Simulation summary

In experiments on V3O5 (semiconducting low-temperature phase, P2/c), the optical gap is 0.62 eV (single crystal, 296 K, direct-transition plot, approximate, reflectance). HSE06 predicts that V3O5 (No. 2) has a calculated lowest direct bandgap of 1.88 eV.
r2SCAN+rVV10 predicts that Dy3BiO4Cl4 (Amm2) (remark: 4f moments left out) has a net spin moment of 0.00 μB per atom.
r2SCAN+U predicts that Pm3FeO6 (No. 36) has an EFG Vzz (Fe) of -4.84 ×10²¹ V/m² and an electric field gradient asymmetry η at the iron nucleus of 0.21.
r2SCAN+rVV10 predicts that TiSTe (No. 156) has an electronic density of states near the Fermi level (within about 0.2 eV) of 0.383 states/eV per atom.
PET-OMat-S (machine-learned potential) predicts that TaV3P2 (No. 107) has a cell volume per atom of 13.5 Å^3/atom.
GLLB-SC gives Sb2S3 (No. 167) (at 1.5 gigapascals) (remark: doubtful) an electron band mass of 0.31 m_e.
r2SCAN+rVV10 gives Fm-3m Ac(110) on C2/c PaCl5(110) (remark: this method failed a lab check: work of separation) a W_sep of 1.42 J m-2.
r2SCAN predicts that an oxygen interstitial defect neighboring an oxygen interstitial defect (O_i–O_i) in beta-Si3N4 (No. 176) (remark: O_i–O_i(-4) may not be converged; O_i–O_i can rearrange into a lower defect; the host may rearrange around O_i(-2)) has an association energy (positive = bound) for O_i (q = -2) + O_i (q = -2) → (O_i–O_i) (q = -4) of -1.34 eV.
vdW-DF3-opt2 gives neutral tin on the nickel site (Sn_Ni) in Ni2AuSn4 (No. 166) (28-atom host supercell) an electronic density of states near the Fermi level (within about 0.4 eV) of 0.384 states/eV per atom.
r2SCAN with HSE06 band edges predicts that a nitrogen-for-oxygen substitution (N_O) in Ba2LaSbO6 (No. 148) has a ZPL (e⁻ capture at q = 0) of 3.56 eV.
r2SCAN predicts that SrPtN (No. 123) has an unscreened intraband plasma energy of 5.38 eV, an unscreened plasma energy (minimum over polarisation directions) of 1.83 eV, a lowest-energy plasmon of 4.01 eV, a threshold photon energy ħω_ib for interband absorption of 0.79 eV, a transparency window width above the plasmon energy of 0.00 eV and a plasmonic quality factor −ε1/ε2 at 633 nm of 0.54.
r2SCAN shifted to the HSE06 gap predicts that Eu3Zn2Sb3O14 (No. 166) has a threshold energy for direct absorption of 1 per micrometer of 3.14 eV, a calculated E_onset − Eg of 0.08 eV, a threshold energy for direct absorption of 10 per micrometer of 3.60 eV, an optical absorption coefficient for vertical transitions at a wavelength of 589 nm of 0.00 per μm and a photovoltaic efficiency limit of a 0.5 μm film from direct optical transitions of 3.2 %.